{"compound": "V4AlC3 MAX phase", "method": "r2SCAN", "remark": "without LO-TO splitting", "top zone-centre optical mode [cm⁻¹]": 735}
{"compound": "GaRhS3", "space_group": "Pnma, No. 62", "method": "r2SCAN", "remark": "without LO-TO splitting", "top zone-centre optical mode [cm⁻¹]": 416}
{"compound": "Cd4SnSe5", "space_group": "R-3m, No. 166", "method": "MACE-MPA-0 (machine-learned potential)", "remark": "without LO-TO splitting", "top zone-centre optical mode [cm⁻¹]": 157}
{"compound": "ZrSn4S4Se6", "space_group": "P3m1", "method": "PET-OMat-S+D3(BJ) (machine-learned potential)", "remark": "without LO-TO splitting", "top zone-centre optical mode [cm⁻¹]": 327}
{"compound": "silver bismuth tungstate (AgBiW2O8)", "space_group": "I-4, No. 82", "method": "r2SCAN", "remark": "without LO-TO splitting", "top zone-centre optical mode [cm⁻¹]": 906}
{"compound": "C4H2N2O4", "space_group": "P21/c, No. 14", "system": "at p = 6 GPa", "method": "r2SCAN+D3(BJ)", "remark": "without LO-TO splitting", "top zone-centre optical mode [cm⁻¹]": 3197}
{"compound": "PtPdSe4", "space_group": "C2/m, No. 12", "method": "r2SCAN+D3(BJ)", "remark": "without LO-TO splitting", "top zone-centre optical mode [cm⁻¹]": 234}
{"compound": "Zr2As", "space_group": "I4/mmm, No. 139", "system": "uniaxially strained by -2% along [001]", "method": "HSE06", "remark": "without LO-TO splitting", "top zone-centre optical mode [cm⁻¹]": 283}